| compound | symmetry | case | theory | result |
|---|---|---|---|---|
| CaWO4 | I41/a | - | r2SCAN, corrected for spin-orbit coupling | calculated band gap 4.6 eV |
| CrVO4-type indium orthovanadate | - | gap: HSE06 | the Bethe-Salpeter equation (on r2SCAN's bands) | binding energy of the lowest singlet exciton by the Bethe-Salpeter equation 1.385 eV; separation of the lowest singlet from the first that isn't dark 0.000 meV; height of the lowest singlet exciton above the lowest triplet 438.0 meV |
| layered hexagonal MgMoN2 | - | neutral Mg vacancy | DFT (r2SCAN) | change of the net moment by a vacancy 0.00 μB |
| C7H13N5 | P-1 | - | r2SCAN+rVV10 | energy above hull 194 meV/atom; cohesive energy 4.39 eV/atom; density 1.42 g/cm³ |
| Y6CoSe5 | C2/m | - | hybrid DFT (HSE06) | sizes of the largest moments within atomic spheres (Co) 1.45 μB; sizes of the largest moments within atomic spheres (Y) 0.14 μB |
| Rb2NbNiS4 | Fddd | - | r2SCAN+rVV10 | electrons per atom (filled shells, Rb 4p) 6.0; band centre from the valence band top (filled shells, Rb 4p) -11.12 eV; electrons per atom (filled shells, Ni 3d) 8.6; band centre from the valence band top (filled shells, Ni 3d) -1.84 eV; electrons per atom (filled shells, Nb 4d) 4.1; electrons per atom (filled shells, S 3p) 4.7 |
| Ga2BiSb | I-42d | - | r2SCAN+rVV10 | states at the Fermi level 0.003 per eV per atom |
| Ni7AlSb2P2 | I4/mmm | - | DFT (r2SCAN) | energy of formation -0.4 eV/atom |